When orthorhombic LuAlO3 in No. 62 is calculated with first-order quasi-harmonic phonons in HSE06 (with r2SCAN's k-mesh correction), the average linear thermal expansion coefficient at 300 K (HSE06) is 7.2 ppm/K, the HSE06 average coefficient of linear thermal expansion between 300 and 1000 K is 8.9 ppm/K, the thermodynamic Grüneisen parameter at 300 K calculated with the HSE06 hybrid functional is 1.53, the rate of pressure rise with temperature at constant volume (HSE06, 300 K) is 4.61 MPa/K, the HSE06 bulk modulus (Reuss average) at 300 K is 209.8 GPa and the constant-pressure heat capacity Cp at 300 K (HSE06) is 91.5 J/(mol K).
We ran first-order quasi-harmonic phonons in HSE06 (with r2SCAN's k-mesh correction) on hexagonal BaRh6B4 in No. 191 and found that its average linear thermal expansion coefficient at 300 K (HSE06) is 7.7 ppm/K, its HSE06 average coefficient of linear thermal expansion between 300 and 1000 K is 8.9 ppm/K, its thermodynamic Grüneisen parameter at 300 K calculated with the HSE06 hybrid functional is 1.76, its rate of pressure rise with temperature at constant volume (HSE06, 300 K) is 4.34 MPa/K, its HSE06 bulk modulus (Reuss average) at 300 K is 183.9 GPa and its constant-pressure heat capacity Cp at 300 K (HSE06) is 235 J/(mol K).
When tetragonal La2YSi6N11 in No. 100 is calculated with first-order quasi-harmonic phonons in HSE06 (with r2SCAN's k-mesh correction), the average linear thermal expansion coefficient at 300 K (HSE06) is 3.3 ppm/K, the HSE06 average coefficient of linear thermal expansion between 300 and 1000 K is 4.6 ppm/K, the thermodynamic Grüneisen parameter at 300 K calculated with the HSE06 hybrid functional is 0.73, the rate of pressure rise with temperature at constant volume (HSE06, 300 K) is 1.53 MPa/K, the HSE06 bulk modulus (Reuss average) at 300 K is 153.4 GPa and the constant-pressure heat capacity Cp at 300 K (HSE06) is 310 J/(mol K).
When Ba7Ti2Nb4O21 in R-3m is calculated with first-order quasi-harmonic phonons in HSE06 (with r2SCAN's k-mesh correction), the average linear thermal expansion coefficient at 300 K (HSE06) is 12.4 ppm/K, the HSE06 average coefficient of linear thermal expansion between 300 and 1000 K is 13.4 ppm/K, the thermodynamic Grüneisen parameter at 300 K calculated with the HSE06 hybrid functional is 1.85, the rate of pressure rise with temperature at constant volume (HSE06, 300 K) is 4.39 MPa/K, the HSE06 bulk modulus (Reuss average) at 300 K is 113.7 GPa and the constant-pressure heat capacity Cp at 300 K (HSE06) is 697 J/(mol K).
We ran first-order quasi-harmonic phonons in HSE06 (with r2SCAN's k-mesh correction) on rhombohedral TiNb3O6 in No. 148 and found that its average linear thermal expansion coefficient at 300 K (HSE06) is 4.6 ppm/K, its HSE06 average coefficient of linear thermal expansion between 300 and 1000 K is 5.8 ppm/K, its thermodynamic Grüneisen parameter at 300 K calculated with the HSE06 hybrid functional is 0.96, its rate of pressure rise with temperature at constant volume (HSE06, 300 K) is 2.30 MPa/K, its HSE06 bulk modulus (Reuss average) at 300 K is 164.8 GPa and its constant-pressure heat capacity Cp at 300 K (HSE06) is 189 J/(mol K).
We ran first-order quasi-harmonic phonons in HSE06 (with r2SCAN's k-mesh correction) on orthorhombic ZrSnO4 in No. 65 and found that its average linear thermal expansion coefficient at 300 K (HSE06) is 3.3 ppm/K, its HSE06 average coefficient of linear thermal expansion between 300 and 1000 K is 4.5 ppm/K, its thermodynamic Grüneisen parameter at 300 K calculated with the HSE06 hybrid functional is 0.80, its rate of pressure rise with temperature at constant volume (HSE06, 300 K) is 2.02 MPa/K, its HSE06 bulk modulus (Reuss average) at 300 K is 202.7 GPa and its constant-pressure heat capacity Cp at 300 K (HSE06) is 114.0 J/(mol K).
When orthorhombic AlSbO4 in No. 65 is calculated with first-order quasi-harmonic phonons in HSE06 (with r2SCAN's k-mesh correction), the average linear thermal expansion coefficient at 300 K (HSE06) is 4.5 ppm/K, the HSE06 average coefficient of linear thermal expansion between 300 and 1000 K is 6.1 ppm/K, the thermodynamic Grüneisen parameter at 300 K calculated with the HSE06 hybrid functional is 1.03, the rate of pressure rise with temperature at constant volume (HSE06, 300 K) is 2.85 MPa/K, the HSE06 bulk modulus (Reuss average) at 300 K is 209.8 GPa and the constant-pressure heat capacity Cp at 300 K (HSE06) is 102.0 J/(mol K).
When LaCuO2 in P63/mmc is calculated with first-order quasi-harmonic phonons in HSE06 (with r2SCAN's k-mesh correction), the average linear thermal expansion coefficient at 300 K (HSE06) is 4.9 ppm/K, the HSE06 average coefficient of linear thermal expansion between 300 and 1000 K is 5.9 ppm/K, the thermodynamic Grüneisen parameter at 300 K calculated with the HSE06 hybrid functional is 0.80, the rate of pressure rise with temperature at constant volume (HSE06, 300 K) is 1.54 MPa/K, the HSE06 bulk modulus (Reuss average) at 300 K is 103.6 GPa and the constant-pressure heat capacity Cp at 300 K (HSE06) is 84.4 J/(mol K). In experiments on LaCuO2 (delafossite, R-3m), the bulk modulus is 154 GPa (powder, 298 K, 3rd-order Birch-Murnaghan fit, high-pressure XRD).